compound	symmetry	theory	result
CuGaOS	P2_1/c	GGA-PBEsol	unit cell volume (Z = 4) 265.9 Å³; volume per atom 16.62 Å³
ScPb2	P2_1/m	PET-MAD-S 1.6 (machine-learned potential)	unit cell volume (Z = 2) 156.5 Å³
InGa2AlS6	Cm	PBE+D3(BJ)	unit cell volume (20 atoms) 407.1 Å³; volume per atom 20.35 Å³
Y2Mn2IrRuGe4	C222	HSE	unit cell volume 352.7 Å³; number of formula units Z 2; volume per atom 17.63 Å³
LiNiOS	P3m1	GGA-PBEsol	unit cell volume (4 atoms) 44.31 Å³
zircon-type HoAsO4	-	GGA-PBEsol	unit cell volume 312.8 Å³; number of atoms in the cell 24
NaGaH4	P2_1/c	r²SCAN	unit cell volume (12 atoms) 121.2 Å³; volume per atom 10.10 Å³
GeSi7	P-43m	r²SCAN	unit cell volume 163.2 Å³; number of formula units Z 1
Ca3CdCr8O16	P-4m2	r2SCAN+U	unit cell volume 326.8 Å³; number of formula units Z 1; volume per atom 11.67 Å³
Ti3Pd2	I4/mmm	r²SCAN	unit cell volume 160.5 Å³; number of formula units Z 2
Cs2MnF4	I4/mmm	r2SCAN+U	unit cell volume 276.5 Å³; number of formula units Z 2
Ti3Ta2WO14	P2_1/m	r2SCAN+rVV10	unit cell volume (40 atoms) 492.4 Å³; volume per atom 12.31 Å³
VMn2GaO6	R3	MACE-MPA-0 (machine-learned potential)	unit cell volume (hexagonal axes, Z = 3) 324.3 Å³
In	R-3m	GGA-PBEsol	unit cell volume (hexagonal axes) 77.77 Å³; number of atoms in the cell 3
CsRb2ReO4	P-421m	r²SCAN	unit cell volume (Z = 2) 355.3 Å³
ScAlO3 perovskite	Pnma	PBE0	unit cell volume 185.0 Å³; number of formula units Z 4